Formula  Symmetry  Functional  Unit cell volume [Å³]  Number of atoms in the cell
Tl2PBi  I-42d  PET-OMAD-S (machine-learned potential)  527.2  16